DFT results

Formula; Symmetry; Theory; Remark; Result
HgPo; No. 194; r2SCAN+rVV10; -; "conventional cell volume 120.6 Å³; number of formula units Z 2; volume per atom 30.16 Å³"
Ga₄InP₃As₂; No. 160; GGA-PBEsol; -; "conventional cell volume (hexagonal axes) 664.2 Å³; number of formula units Z 3"
Zn₃Cu₆Ge; No. 11; r²SCAN; -; "conventional cell volume 249.4 Å³; number of formula units Z 2; volume per atom 12.47 Å³"
Ca5MnP4; Cm; MACE-MPA-0 (machine-learned potential); not the ground state; "conventional cell volume 485.2 Å³; number of formula units Z 2; volume per atom 24.26 Å³"
GeSc₂Te₄; No. 119; PET-OMat-S (machine-learned potential); -; "conventional cell volume 412.8 Å³; number of formula units Z 2"
YPdGe2; Cmcm; r²SCAN; -; "conventional cell volume 309.9 Å³; number of atoms in the cell 16"
Zn₂CdO₃; No. 156; GGA-PBE; -; conventional cell volume (Z = 1) 82.94 Å³
SnAg₂Co₃; No. 12; BEEF-vdW; -; "conventional cell volume (Z = 2) 186.7 Å³; volume per atom 15.56 Å³"
TaO; No. 221; GGA-PBEsol; -; "conventional cell volume 73.62 Å³; number of formula units Z 3; volume per atom 12.27 Å³"
BaZrF6; Fm-3m; GGA-PBE; -; conventional cell volume (32 atoms) 798.7 Å³
ScZr3; P63/mmc; DFT-LDA; -; conventional cell volume (Z = 2) 173.8 Å³
AuInSn; C2/m; GGA-PBE; -; conventional cell volume (Z = 4) 297.9 Å³